First-principles data

Fe1 Mo1 Ni1 Pt1 [I-4m2] by DFT-r2SCAN => density of states at the Fermi level 0.72 per eV per atom
Sm3Rh [Pnma] by DFT-r2SCAN => density of states at the Fermi level 0.94 per eV per atom
As1 Te1 [Fm-3m] by r²SCAN+rVV10 => density of states at the Fermi level 0.48 per eV per atom
Pd3Pb2Se2 [R-3m] by DFT-r2SCAN => density of states at the Fermi level 0.38 per eV per atom
Ir1 Pd2 Sc3 [Cmmm] by DFT-r2SCAN => density of states at the Fermi level 0.55 per eV per atom
Ga2 Rh1 [Pnma] by DFT-r2SCAN => density of states at the Fermi level 0.18 per eV per atom
Ni2 Sb1 Sc1 [P63/mmc] by DFT-r2SCAN => density of states at the Fermi level 0.74 per eV per atom
Bi1 Ni1 O6 Sr2 [P21/c] by r²SCAN+U => density of states at the Fermi level 0.023 per eV per atom
Hf2 W1 Zn1 [P4/mmm] by DFT-r2SCAN => density of states at the Fermi level 0.73 per eV per atom
Ag1 Bi2 Ti6 [P-62m] by DFT-r2SCAN => density of states at the Fermi level 0.76 per eV per atom
LaSbP2 [Cm] by DFT-r2SCAN => density of states at the Fermi level 0.010 per eV per atom
Ga1 Rh4 Si3 Y2 [P-4m2] by DFT-r2SCAN => density of states at the Fermi level 0.57 per eV per atom
Ga4 Ni6 Sr1 [P-6m2] by DFT-r2SCAN => density of states at the Fermi level 0.54 per eV per atom
ScNi3 [R-3m] by DFT-r2SCAN => density of states at the Fermi level 0.81 per eV per atom
Ga2 Ge1 Pd1 Sr1 [Cmcm] by DFT-r2SCAN => density of states at the Fermi level 0.29 per eV per atom
TiMnB4 [P6/mmm] by DFT-r2SCAN => density of states at the Fermi level 0.13 per eV per atom